With DFT-HSE06, we obtain for Ti3V2O8 in P42/nnm, tetragonal a HSE06-calculated average altermagnetic (AM) splitting of opposite-spin bands of 0.048 eV.